Calculated properties

We ran GFN1-xTB (tight binding) on rhombohedral ordered Ge0.3Si0.7 (space group R3m) and found that its cell volume per atom is 22.6 Å3/atom. When rhombohedral LaNi2Mg (space group R-3m) is calculated with HSE06, the density of states N(E) averaged over approximately EF ± 0.2 eV is 0.458 states/eV per atom and the mean Fermi velocity ⟨vF⟩ is 5.096 10⁵ m/s. We ran MACE-MPA-0 (machine-learned potential) on tetragonal Tl2MnCl5Br (space group I4mm) (in the unit cell of Cs2MnCl5Br) and found that its lowest zone-centre optic mode frequency (negative when imaginary) is -25.22 cm-1. We ran r²SCAN on cubic Ag2Bi (space group Fd-3m) and found that its average net Bader charge per Ag atom is -0.10 e and its average net Bader charge per Bi atom is 0.21 e. When triclinic C11H14N4O7 (space group P-1) is calculated with r2SCAN+rVV10, the hole effective mass along the a axis is 2.8 m_e. When Ag substituting for Cd (site 2 of 4) in Cd4Zn4S3Se5 (space group P3m1) (25% Ag) is calculated with r²SCAN, the unit cell dimension a is 4.039 angstrom, the cell parameter along the c axis is 27.26 angstrom, the average distance from the dopant site to its 4 nearest neighbors is 2.555 angstrom and the lattice volume change on a per-atom basis is -1.563 %. When triclinic V2OF5 (space group P1) is calculated with r2SCAN+U, the band-gap shift per unit pressure is -37.8 meV/GPa, the computed derivative of the band gap with respect to ln V is 0.85 eV, the computed logarithmic volume derivative of the minimum direct bandgap is 0.84 eV, the fractional change in magnetic moment per fractional change in volume is 0.03 and the bulk modulus B is 22.5 GPa. When the (010) surface of Sr4BiBr5 (space group C2/m) (9.2 Å film) is calculated with HSE06, the surface energy is 0.35 J m⁻². When holes in monoclinic Cu2MgIn2S5 (space group Cm) is calculated with r2SCAN with spin–orbit coupling (remark: The undoped crystal's own electrons and holes change the coefficient by 10 μV/K or more up to 10¹⁹ per cm³ at 600 K and up to 10¹⁹ at 900 K, and the second set's often at heavier doping and lower temperature too. Those values, of which some even have their sign reversed, hang on the gap, and on giving electrons and holes the same relaxation time. r2SCAN usually makes a gap too narrow), the Seebeck coefficient at 600 K and a carrier concentration of 1e+18 cm⁻³ is 29 μV/K, the Seebeck coefficient at 600 K and a carrier concentration of 1e+19 cm⁻³ is 403 μV/K, the Seebeck coefficient at 600 K and a carrier concentration of 1e+20 cm⁻³ is 227 μV/K and the Seebeck coefficient at 600 K and a carrier concentration of 1e+21 cm⁻³ is 73 μV/K. When Be_i in tetragonal ordered AlSb0.5As0.5 (space group P-4m2) is calculated with the study of a defect in DD-RSH-CAM (on r2SCAN+rVV10's structures), the depth of the defect donor level below the conduction band edge (DD-RSH-CAM functional) is 0.22 eV and the DD-RSH-CAM depth of the defect's deepest level from the nearer band edge is 0.28 eV. We ran r2SCAN+U on monoclinic FeAuO3 (space group C2/m) and found that its average net Bader charge per Fe atom is 1.89 e, its average net Bader charge per Au atom is 1.21 e and its average net Bader charge per O atom is -1.03 e. When monoclinic KMnPO3F3 (space group P2_1/c) (at T = 300 K) is calculated with r2SCAN+U, the median velocity of phonons carrying heat along the best-conducting direction is 1.9 km/s and the median lifetime of the phonons responsible for heat conduction along the easiest heat-flow direction is 2.3 ps. When C17H10BrNO4 (space group P21) is calculated with r2SCAN+rVV10, the Vzz(N) is -2.22 ×10²¹ V/m², the (Vxx − Vyy)/Vzz at the N site is 0.10, the magnitude of e²qQ/h at the N site is 1.10 MHz, the highest NQR transition frequency for N is 0.849 MHz, the Vzz(Br) is 72.7 ×10²¹ V/m² and the (Vxx − Vyy)/Vzz at the Br site is 0.10. When monoclinic Na4Li5(BO3)3 (space group C2/c) is calculated with r²SCAN, the B/G ratio is 2.34, the longitudinal wave speed cL is 6.74 km/s, the shear-wave speed cs is 3.51 km/s, the mean acoustic wave velocity is 3.93 km/s, the Debye temperature (ΘD) is 544 K and the glass limit of κ_lat is 1.7 W m-1 K-1. When tetragonal Cs2CuBrCl3 (space group I4mm) is calculated with r2SCAN+rVV10, the saturation magnetization is 0.055 T and the spin polarization at EF is -100 %. When monoclinic ordered CuIn0.5Al0.5SeS (space group C2) is calculated with r²SCAN, the B/G ratio is 2.51, the longitudinal wave speed cL is 4.83 km/s, the shear-wave speed cs is 2.46 km/s, the mean acoustic wave velocity is 2.76 km/s, the Debye temperature (ΘD) is 296 K and the glass limit of κ_lat is 0.71 W m-1 K-1.